With r2SCAN+U, we obtain for K<sub>2</sub>FePt<sub>2</sub>O<sub>6</sub> [C2/m] a net magnetic moment of 0.00 μB/atom.